Simulation summary

NiTiS3 [R-3] was studied in r²SCAN, where its volume of the unit cell (hexagonal axes) equals 522.0 Å³ and its number of atoms in the cell equals 30.
Within GGA-PBEsol, orthorhombic InNi<sub>4</sub> [Imma] is found to have a volume of the unit cell of 243.2 Å³ and a number of formula units Z of 4.
Within r2SCAN+rVV10, tetragonal lithium calcium orthosilicate [I-42m] is found to have a unit-cell volume of 161.8 Å³ and a number of formula units Z of 2.
tetragonal AlGeLiO<sub>4</sub> [I-4] was studied in DFT-LDA, where its unit-cell volume equals 166.1 Å³, its number of formula units Z equals 2 and its volume per atom equals 11.86 Å³.
Within revPBE, cubic titanium [Fm-3m] is found to have a conventional cell volume of 71.02 Å³ and a number of atoms in the cell of 4.
Within r²SCAN, RbCsZn2P2 [P-3m1] is found to have a cell volume of 163.3 Å³, a number of formula units Z of 1 and a volume per atom of 27.21 Å³.
Within HSE, cubic Mg<sub>2</sub>OSc<sub>6</sub> [Fm-3m] is found to have a cell volume (36 atoms) of 754.7 Å³ and a volume per atom of 20.96 Å³.
Within PET-OMat-S+D3(BJ) (machine-learned potential), triclinic C<sub>7</sub>NH<sub>3</sub>S [P1] is found to have a unit cell volume of 259.5 Å³, a number of atoms in the cell of 24 and a volume per atom of 10.81 Å³.